Simulation summary

SrLaSbS [R3m] | SevenNet-0 (machine-learned potential) | volume of the conventional unit cell (hexagonal axes, Z = 3): 382.7 Å³
BaPd2GaAl2 [Cmcm] | r2SCAN | volume of the conventional unit cell: 485.3 Å³ | number of formula units Z: 4
ZrTi3O8 [P-4m2] | PET-OMat-S (machine-learned potential) | volume of the conventional unit cell (12 atoms): 149.2 Å³ | volume per atom: 12.43 Å³
Fe₂Ni₄SeS₃ [Cm] | r2SCAN+rVV10 | volume of the conventional unit cell: 246.2 Å³ | number of formula units Z: 2
Hf2Co12P7 [P-6] | r2SCAN | volume of the conventional unit cell: 237.9 Å³ | number of formula units Z: 1
Ti₃MoCu₄ [R-3m] | PBEsol | volume of the conventional unit cell (hexagonal axes, Z = 3): 330.5 Å³ | volume per atom: 13.77 Å³
MnReIr₁₀ [C2/m] | r2SCAN | volume of the conventional unit cell: 339.5 Å³ | number of formula units Z: 2 | volume per atom: 14.14 Å³
Cd2Zn2Se3Te [Pm] | Stillinger-Weber (force field) | volume of the conventional unit cell: 212.8 Å³ | number of formula units Z: 1
Re₂MoO₉ [P4/mmm] | RPBE | volume of the conventional unit cell: 165.1 Å³ | number of formula units Z: 1
LaPt₂Si [R-3m] | PBE | volume of the conventional unit cell (hexagonal axes): 248.8 Å³ | number of atoms in the cell: 12
Ta2SeS3 [P-6m2] | r2SCAN+rVV10 | volume of the conventional unit cell: 242.3 Å³ | number of atoms in the cell: 12
tiemannite (HgSe) | LDA | volume of the conventional unit cell (Z = 4): 225.2 Å³